Calculated properties

C15 ZrV2 (Fd-3m) by r2SCAN meta-GGA => plasmonic quality −ε1/ε2 at 633 nm 0.02, reflectance at 633 nm 62 %, transmittance of daylight through a film 10 nm thick 15 %, ratio of the second-greatest to the greatest of the three principal plasma energies 0.96, mean ε2 of the transitions between bands from 800 to 2500 nm 43.2, mean absorption of a small sphere in water from 700 to 1350 nm 4.5 μm² per μm³
PdSeS (P2_12_12_1) by r2SCAN meta-GGA => plasmonic quality −ε1/ε2 at 633 nm 0.00, reflectance at 633 nm 47 %, transmittance of daylight through a film 10 nm thick 35 %
Sb8Te3 (R-3m) by r2SCAN+rVV10 => plasmonic quality −ε1/ε2 at 633 nm 0.24, reflectance at 633 nm 72 %
BiTaS2 (P-6m2) by r2SCAN+rVV10 => plasmonic quality −ε1/ε2 at 633 nm 0.17, reflectance at 633 nm 46 %
CaZnGe (calcium zinc germanide) (P6_3/mmc) by r2SCAN meta-GGA => plasmonic quality −ε1/ε2 at 633 nm 0.00, reflectance at 633 nm 58 %, transmittance of daylight through a film 10 nm thick 15 %